Simulation summary

vdW-DF3-opt2 gives Pb2STe (space group #26) (remark: doubtful: it relaxed to a cell whose proportions differ from the given one's by over 8%) a conventional cell volume of 293.7 Å³ and a number of formula units Z of 2.

PET-OMAD-S (machine-learned potential) predicts that Pb3NBi (space group Pm-3m) has a volume of the conventional unit cell (5 atoms) of 128.1 Å³.

r²SCANh predicts that PbS (space group Pm-3m) has a volume of the conventional unit cell (Z = 1) of 47.98 Å³.

r²SCAN gives the Co-Zn compound CoZn (space group #20) a conventional cell volume of 489.6 Å³ and a number of formula units Z of 20.

GGA-PBEsol gives Sn2BiSbTe5 (space group #1) a unit-cell volume of 297.8 Å³ and a number of formula units Z of 1.

GGA-PBEsol predicts that hafnium telluride (HfTe) (space group #186) has a cell volume V of 105.5 Å³ and a number of atoms in the cell of 4.

LDA predicts that calcium chloride (CaCl2) (space group #166) (remark: doubtful: it relaxed to a cell whose proportions differ from the given one's by over 8%) has a unit cell volume (hexagonal axes, 9 atoms) of 223.5 Å³.

r²SCAN+rVV10 gives Fr3SiTe3 (space group #12) a conventional cell volume (28 atoms) of 1312 Å³.

PET-OMat-S (machine-learned potential) predicts that Ti2Ni3PdSi2Ge2 (space group C2) has a unit cell volume of 282.9 Å³ and a number of formula units Z of 2.

BEEF-vdW gives Y4PtAl3 (space group Pmm2) a unit cell volume of 192.6 Å³ and a number of atoms in the cell of 8.

PET-OMAD-S (machine-learned potential) gives zinc indium aluminum oxide (Zn3InAlO6) (space group #160) a cell volume (hexagonal axes, Z = 3) of 378.3 Å³ and a volume per atom of 11.46 Å³.

GGA-PBEsol gives B1-MoN a unit cell volume (Z = 4) of 79.23 Å³ and a volume per atom of 9.904 Å³.

r²SCAN gives chromium titanium zirconium nitride (CrTiZrN3) (space group #107) a cell volume V of 125.0 Å³, a number of formula units Z of 2 and a volume per atom of 10.42 Å³.

r²SCAN predicts that zirconium palladium silicide (ZrPdSi) (space group #62) has a volume of the unit cell (12 atoms) of 196.9 Å³ and a volume per atom of 16.41 Å³.

MACE-MPA-0 (machine-learned potential) predicts that YPd2Sn (space group Fm-3m) has a unit cell volume of 316.3 Å³ and a number of atoms in the cell of 16.

LDA predicts that As2TeSeBr2 (space group Cm) has a unit cell volume (Z = 4) of 630.1 Å³.